Simulation summary

PBEsol gives Pb4TeSe3 [Pm-3m] an E_f of -0.5 eV per atom.

r²SCAN+D4 gives triclinic As₂Te₃O₁₁ [#2] a static relative permittivity of 17.

SevenNet-l3i5 (machine-learned potential) predicts that orthorhombic PdSr₂Se₃ [#71] (remark: without LO-TO splitting) has a top zone-centre optical mode of 189 cm⁻¹.

PET-MAD-S 1.6 (machine-learned potential) predicts that trigonal HfTiCN [#156] has a lowest zone-centre optic mode frequency (negative when imaginary) of 191.6 cm⁻¹.